First-principles data

Formula; Symmetry; Functional; Mean Co Bader volume [Å3]; Mean In Bader volume [Å3]; Mean As Bader volume [Å3]
Co6InAs4; P-6m2; r²SCAN; 11.1; 15.9; 15.6